- VPtSe4 (space group C2/m): HSE net magnetic moment 0.22 μB/atom
- CoGa2F9 (space group C2/m): r2SCAN+U net magnetic moment 0.00 μB/atom
- monoclinic double perovskite CrSr2SbO6 (space group C2/m), up-up-down spin configuration: GGA-PBEsol net magnetic moment 0.10 μB/atom
- monoclinic Li2Cs4SiAs2Te2 (space group P2/c): r2SCAN+rVV10 net magnetic moment 0.00 μB/atom
- Mn5Ga2Ge (space group I-4m2), +2% biaxial strain in the (001) plane: GGA-PBEsol (remark: not the ground state; doubtful) net magnetic moment 0.00 μB/atom
- tetragonal NiEuN (space group P4_2/mmc): r²SCAN net magnetic moment 2.00 μB/atom
- monoclinic PdFeAs (space group P2_1/m): r²SCAN net magnetic moment 0.00 μB/atom
- monoclinic Ni2Mg3CuO6 (space group Cm): r2SCAN+U net magnetic moment 0.00 μB/atom
- tetragonal AgSrF4 (space group I4/mcm): r²SCAN (remark: the magnetic order is undecided) net magnetic moment 0.17 μB/atom
- tetragonal Ru4VSi3 (space group P4/mmm): r²SCAN net magnetic moment 0.00 μB/atom
- monoclinic CeTl2P2S7 (space group P2_1/c): r2SCAN+rVV10 net magnetic moment 0.08 μB/atom
- tetragonal MnCsSb (space group P4/nmm), fixed RbMnSb cell: LDA net magnetic moment 0.00 μB/atom
- monoclinic FeCuPr2O6 (space group P2_1/c): r2SCAN+U (remark: 4f moments left out) net magnetic moment 0.30 μB/atom
- hexagonal Ba6PtGeBi (space group P-6): r²SCAN net magnetic moment 0.00 μB/atom
- RuNi2Cu5 (space group C2/m): GGA-PBEsol net magnetic moment 0.18 μB/atom
- AgIn2AsS2 (space group I-4m2): HSEsol net magnetic moment 0.00 μB/atom
- tetragonal Co3Ni2Ag (space group P4/mmm): LDA net magnetic moment 1.05 μB/atom
- monoclinic Rh2NiBa8 (space group C2/m): r2SCAN+rVV10 net magnetic moment 0.04 μB/atom
- ScHfSb (space group P4/nmm): r2SCAN+rVV10 net magnetic moment 0.00 μB/atom
- orthorhombic Al4CrHf (space group Pmma), (001)-oriented surface, 19.7-Å-thick slab: HSE net magnetic moment 0.44 μB/atom
- orthorhombic MnBiCa2O6 (space group Cmc2_1): r2SCAN+U net magnetic moment 0.20 μB/atom